First-principles data

Within r2SCAN+rVV10, C12H9InO6 (space group Pmc21) is found to have an exfoliation energy without layer relaxation of 36.1 meV/Å^2, a bulk interlayer spacing of 6.90 Å and a min. interlayer contact length of 1.70 Å.